C5H5N5 (space group P21/c, no. 14) was studied in r2SCAN+rVV10, where its average electron effective mass equals 3.50 m0.

ordered In0.5Ga0.5BN2 (space group I-42m, no. 121) was studied in PBEsol, where its average electron effective mass equals 0.28 m0.

Within r2SCAN+rVV10, ordered In2.5Ga0.5Cl4 (space group F-43m, no. 216) is found to have an average electron effective mass of 1.60 m0.

Na2LiRhO4 (space group P2/m, no. 10) was studied in r2SCAN, where its average electron effective mass equals 13.00 m0.

Within r2SCAN+rVV10, Cs3Ca2H7 (space group Cmmm, no. 65) is found to have an average electron effective mass of 0.64 m0.

Within r2SCAN+rVV10, Ca2TeI2 (space group R-3m, no. 166) is found to have an average electron effective mass of 0.72 m0.

Within SCAN+rVV10, AgGaS2 (space group P3m1, no. 156) (+1.5% uniaxial strain along [11-20]) (remark: doubtful: the cells may differ in a second way, such as a distortion that only some of them made, so their differences needn't come from the stated change) is found to have an average electron effective mass of 0.34 m0.

PbGaAlS4 (space group P4/nbm) was studied in vdW-DF3-opt1, where its average electron effective mass equals 0.21 m0.

Within r2SCAN+D3(BJ), an isolated sheet of HfNAt (space group Pmmn, no. 59) (1 layer) is found to have an average electron effective mass of 0.27 m0.

CdMn2SnO6 (space group R3) was studied in PBEsol (remark: doubtful), where its average electron effective mass equals 0.93 m0.

Within rev-vdW-DF2, beta-PbO (space group Pbcm, no. 57) (at 1 GPa) is found to have an average electron effective mass of 0.30 m0.

Within r2SCAN, scheelite-type BaMoO4 (space group I41/a, no. 88) is found to have an average electron effective mass of 3.30 m0.

Cs3IBr2 (space group P-3m1, no. 164) was studied in r2SCAN+rVV10, where its average electron effective mass equals 0.38 m0.

LaYTl2Te4 (space group P2/m, no. 10) was studied in vdW-DF-cx (remark: doubtful), where its average electron effective mass equals 0.62 m0.

Xe (space group Fm-3m, no. 225) (at 4.5 GPa) was studied in revTPSS, where its average electron effective mass equals 0.45 m0.

Within r2SCAN, K3Lu(PO4)2 (space group P21/m) is found to have an average electron effective mass of 0.50 m0.

Within r2SCAN+rVV10, C9H17CoN6 (space group P-1, no. 2) is found to have an average electron effective mass of 13.00 m0.

Within r2SCAN, CsNaOsO4 (space group I-4, no. 82) (+1% uniaxial strain along [001]) is found to have an average electron effective mass of 4.48 m0.

Within r2SCAN, ordered Ag2ZnSiSe2.5S1.5 (space group P1, no. 1) is found to have an average electron effective mass of 0.17 m0.

Within r2SCAN+rVV10, C7H12NO5P (space group P-1, no. 2) is found to have an average electron effective mass of 4.10 m0.

V8O15 (space group P-1) was studied in HSE06, where its average electron effective mass equals 3.30 m0.

C11H17NO3S (space group P-1) was studied in r2SCAN+rVV10, where its average electron effective mass equals 24.00 m0.

Within r2SCAN+rVV10, needle-like SrHfSe3 is found to have an average electron effective mass of 0.42 m0.

Within r2SCAN, Rb2LiMnH6 (space group P-3m1) is found to have an average electron effective mass of 1.80 m0.

Within HISS, ordered TcAs1.5P2.5 (space group P1, no. 1) is found to have an average electron effective mass of 0.48 m0.

BiGa2AlN4 (space group Aem2, no. 39) was studied in revTPSS (remark: doubtful: the gap is so narrow that the bands may be inverted), where its average electron effective mass equals 0.48 m0.

K3InPu2S6 (space group C2/m, no. 12) was studied in r2SCAN+rVV10, where its average electron effective mass equals 18.00 m0.

Within LDA, MgAgScSe3 (space group Cm, no. 8) (on the lattice of MgAgGaSe3) (remark: doubtful) is found to have an average electron effective mass of 1.79 m0.

Within PBEsol, Ba2TiO3F2 (space group P4/nmm) is found to have an average electron effective mass of 0.82 m0.

Fr3CeF6 (space group C2/m, no. 12) was studied in r2SCAN+U, where its average electron effective mass equals 0.44 m0.

Within r2SCAN, Ba5Au2O8 (space group I4/mmm, no. 139) is found to have an average electron effective mass of 0.60 m0.

KMnScTe3 (space group Cmcm, no. 63) was studied in r2SCAN+rVV10, where its average electron effective mass equals 1.60 m0.